Simulation summary

r²SCAN + SOC run on ordered Mg0.4Hg0.2Zn0.4Se (I-4m2, tetragonal) finished: Seebeck coefficient along a at zero doping and T = 900 K = -481 μV/K, Seebeck coefficient Sc of the undoped material at 900 K = -794 μV/K
HSE06 + SOC run on GeSi2As3 (C2/m, monoclinic) finished: Seebeck coefficient along the maximum-conductivity direction at zero doping and T = 900 K = 142 μV/K, intrinsic Seebeck coefficient along the second most conductive axis at 600 K = -298 μV/K, intrinsic Seebeck coefficient along the second most conductive axis at 900 K = -210 μV/K, intrinsic thermopower along the third most conductive direction at 600 K = -377 μV/K, intrinsic thermopower along the third most conductive direction at 900 K = -447 μV/K